First-principles data

r2SCAN with HSE06 band edges run on ordered Sc0.25Ga0.75N (#8), vanadium substitutional on Sc (remark: further charges may be stable) finished: transition level above valence band (+2/+1) = 1.83 eV, transition level below conduction band (+2/+1) = 1.55 eV, transition level above valence band (+1/0) = 2.65 eV, transition level below conduction band (+1/0) = 0.74 eV
HSE06 hybrid DFT run on NbRhGe (F-43m), Ge vacancy (remark: further charges may be stable) finished: transition level above valence band (+2/+1) = 0.68 eV, transition level below conduction band (+2/+1) = 0.66 eV, transition level above valence band (+1/0) = 0.84 eV, transition level below conduction band (+1/0) = 0.50 eV, transition level above valence band (0/-1) = 0.98 eV, transition level below conduction band (0/-1) = 0.36 eV
HSE06 hybrid DFT run on dirhodium trioxide(II), Rh_i center finished: transition level above valence band (+2/+1) = 0.45 eV, transition level below conduction band (+2/+1) = 2.09 eV, transition level above valence band (+1/0) = 1.49 eV, transition level below conduction band (+1/0) = 1.05 eV
r2SCAN with HSE06 band edges run on Ti2In2O7 (#12), Nb_Ti center (remark: further charges may be stable) finished: transition level above valence band (+1/0) = 4.00 eV